## Cs2Zn3GeSb4 in C222, (010) face
RPBE results
remark: relaxed again to a volume 10% larger than its try's
ΔE_O (RPBE): 0.67 eV

## Ti3VC2Sb2 in P3m1, (0001) face
RPBE results
ΔE_O (RPBE): -1.574 eV

## TcFe4 in Fmmm, (001) surface
RPBE results
ΔE_O (RPBE): -0.74 eV
ΔE_C (RPBE): 1.22 eV
carbon adsorption energy minus oxygen adsorption energy calculated with the RPBE functional: 1.965 eV